Simulation summary

Formula; Space group; Theory; Calculated density [g/cm3]; Atomization energy per atom [eV/atom]
3C-GeC; -; r2SCAN; 5.90; 5.38
Ca2BC2N2(CN); R3m; r2SCAN; 1.88; 5.58